Simulation summary

Crystal  Symmetry  Case  Theory  Remark  Result  lab value
CsFe2PdCl8  C2/m, monoclinic  -  r2SCAN+U+rVV10  -  hole effective mass along the b axis 1.5 m₀  -
Ni12IrCu3  P4/mmm, tetragonal  193Ir Mössbauer spectrum  DFT-r2SCAN  -  Ir Mössbauer isomer shift with respect to iridium metal 0.86 mm/s  -
Ni2ZrAl  Fm-3m, cubic  -  DFT-r2SCAN  -  electron-phonon coupling parameter λ_ep 1.04; partial λ of the lowest three phonon branches relative to λ_tot 77 %; SC transition temperature (Tc) 6.3 K; T_c^aniso 6.6 K; McMillan T_c 6.4 K; superconducting transition temperature from the Allen–Dynes formula 6.9 K  -
K2ZnSi2O6  C222_1, orthorhombic  at a temperature of 300 K  DFT-r2SCAN  -  lattice contribution to the thermal conductivity 1.5 W/(m·K); κ_lat without phonon-isotope scattering 1.5 W/(m·K); lattice thermal conductivity κ_L for 100 nm grains 1.3 W/(m·K); lattice component of thermal diffusivity 0.70 mm²/s; volumetric heat capacity at constant volume 2.08 MJ/(m³ K); heat-capacity-weighted anharmonic phonon linewidth as a percentage of frequency 3.3  -
CdPd2PtO6  Cmmm  -  DFT-r2SCAN  -  g(E_F) 0.12 per eV per atom  -
CaPdAlSi2  I-4m2, tetragonal  -  DFT-r2SCAN  -  e-ph resistivity at 300 K (I ∥ ab) 13.24 μΩ-cm; c-axis resistivity due to electron-phonon scattering at 300 K 16.99 μΩ-cm; λ_ep 0.275; average distance an electron travels between collisions at 300 K 14.91 nm  -
alpha-WB  I41/amd  neutral W vacancy, W-rich  DFT-r2SCAN  -  formation energy before relaxation 1.62 eV; change in total magnetization 0.0 μB  -
C18H18CuN8O16  P-1, triclinic  -  r2SCAN+rVV10  -  convex hull distance ΔE_hull 515 meV per atom; atomization energy per atom 4.65 eV per atom; density ρ 1.89 g/cm³  -
ZnGaON  Pmc2_1, orthorhombic  -  DFT-r2SCAN  -  mean phonon frequency ⟨ω⟩ for Zn atoms 186 1/cm; mean phonon frequency ⟨ω⟩ for Ga atoms 233 1/cm; mean phonon frequency ⟨ω⟩ for O atoms 433 1/cm; mean phonon frequency ⟨ω⟩ for N atoms 598 1/cm  -
Ru2Ni2GeSi  P4mm, tetragonal  -  PBEsol+DMFT  -  largest local d moment surviving at long times in the paramagnet 0.432 μB; maximum instantaneous local moment of a d shell 1.532 μB; quasiparticle mass enhancement factor m*/m_b 1.528  -
amorphous Hf37Al33La30 oxide  -  -  r2SCAN+rVV10  a learned potential made the glass; this method failed its lab check; its conductivities tend to be low  thermal conductivity (Allen-Feldman, 600 K) 0.900 W/(m·K)  -
HfFeZn2  R3m  -  DFT-r2SCAN  the magnetic order is undecided  largest local moment 2.48 μB; saturation magnetization 0.28 T; abs(P(E_F)) 7 %; FM stabilisation energy against the most favourable competing order 0.0 meV per magnetic atom  -
CoCr4Te8  P-3m1  -  DFT-r2SCAN  -  plasma frequency 2.01 eV; Fermi-surface rms average of v_F 3.52 ×10⁵ m/s; resistivity–mean free path product (ρλ) 45.5 ×10⁻¹⁶ Ω m²; minimum plasma energy ħω_p 1.78 eV; largest principal value of ω_p 2.11 eV; ρ × λ (best axis) 41.6 ×10⁻¹⁶ Ω m²  -
CsMnPaSe4  P21/m  -  r2SCAN+rVV10  -  convex hull distance ΔE_hull 67 meV per atom; atomization energy per atom 4.50 eV per atom; density ρ 5.80 g/cm³; formation energy E_f calculated with spin–orbit coupling (SOC) -1.380 eV per atom  -
Eu2W3O12  C2/c  -  r2SCAN+D3  -  unit-cell parameter a 7.643 angstrom; unit-cell parameter b 11.344 angstrom; length of lattice vector c 11.457 angstrom; angle between the a and c axes 109.31 deg  -
MgZrPd  P-62m, hexagonal  -  DFT-PBEsol  -  average DOS within approximately ±0.2 eV of the Fermi level 0.839 states/eV per atom; G_H 27.08 GPa; polycrystalline Young's modulus (Hill) 75.07 GPa; C11 144.8 GPa; C12 94.96 GPa; C13 101.0 GPa  -
Rb3Al2H9  P6_3/mmc, hexagonal  -  r2SCAN shifted to the HSE06 gap  -  long-wavelength refractive index 1.67; high-frequency dielectric constant 2.80; refractive index at 589 nm 1.70; Δn(λ → ∞) 0.035; birefringence at a wavelength of 589 nm 0.039; Abbe number (ν_d) 30  -
iron(II) metasilicate (FeSiO3)  C2/c, monoclinic  -  r2SCAN+U  -  bulk elastic modulus 83 GPa  bulk modulus 113 GPa (clinoferrosilite, C2/c, single crystal, isothermal, third-order Birch-Murnaghan fit, high-pressure phase extrapolated to zero pressure, high-pressure single-crystal XRD)
Ba2Y3Si2O8F5  Pba2  at 300 K  DFT-r2SCAN  -  median free path of the heat carriers 23 nm; median heat-carrier speed 2.5 km/s; median lifetime of heat-carrying phonons 9.3 ps  -
Rh3Ag2Cu2  I4mm  -  DFT (LDA)  -  average DOS within approximately ±0.2 eV of the Fermi level 1.010 states/eV per atom  -
K3LuH2F4  C2/m, monoclinic  fixed K3ScH2F4 cell  B3PW91  -  computed VBM–CBM gap 6.12 eV  -
KNaMnS3  Cmcm, orthorhombic  -  r2SCAN+rVV10  -  Mn–S nearest-neighbor distance 2.18 angstrom; Na–S nearest-neighbor distance 2.62 angstrom; K–S nearest-neighbor distance 3.23 angstrom  -
Ba2Ag2In3  C2/m, monoclinic  -  DFT-r2SCAN  -  E_form -0.40 eV per atom  -
Ru2VSi  Fm-3m  -  BEEF-vdW  -  V/N 13.1 Å³/atom  -
La2Pt4GaAl3  P-4m2  -  DFT-r2SCAN  -  lowest ω_opt(Γ) (< 0 if imaginary) 56.82 1/cm  -
TaGeSb  P4/nmm, tetragonal  -  DFT-r2SCAN  -  single-crystal elastic constant C11 226 GPa; single-crystal elastic constant C12 91.0 GPa; single-crystal elastic constant C13 77.4 GPa; single-crystal elastic constant C33 297 GPa; single-crystal elastic constant C44 87.2 GPa; single-crystal elastic constant C66 114 GPa  -
Cs2Na2OI2  I4/mmm, tetragonal  -  HLE16  -  CBM effective mass 0.44 m₀  -
Sc6C2O2N  C2/m, monoclinic  -  DFT-r2SCAN  -  R(450 nm) 30 %; R(550 nm) 31 %; R(633 nm) 29 %; R(650 nm) 29 %  -
Nb2Mo8Mn  C2/m, monoclinic  -  DFT-r2SCAN  -  electric field gradient V_zz at Nb -2.10 ×10²¹ V/m²; asymmetry parameter of the electric field gradient at Nb 0.84; modulus of the niobium nuclear quadrupole coupling e²Qq/h 16.3 MHz; position of the highest-frequency peak in the niobium NQR spectrum 2.55 MHz; electric field gradient V_zz at Mn -0.32 ×10²¹ V/m²; asymmetry parameter of the electric field gradient at Mn 0.38  -
dimagnesium silicate (Mg2SiO4)  Fddd, orthorhombic  -  DFT-r2SCAN  -  a-axis hole mass m_h,a 2.5 m₀; hole effective mass along the b axis 4.0 m₀; c-axis hole effective mass 4.3 m₀  -
pyrochlore gadolinium iridate  -  -  DFT-r2SCAN  -  pressure derivative of the highest mode frequency 5.4 cm-1/GPa; Grüneisen parameter γ_i of the highest-wavenumber mode 1.77; minimum mode Grüneisen parameter for frequencies at or above 50 cm-1 0.65; bulk modulus of elasticity 215 GPa  -
Nb3B4  Immm, orthorhombic  at a temperature of 300 K  DFT-r2SCAN  -  median free path of the heat carriers 190 nm; median heat-carrier speed 4.3 km/s; median lifetime of heat-carrying phonons 44 ps  -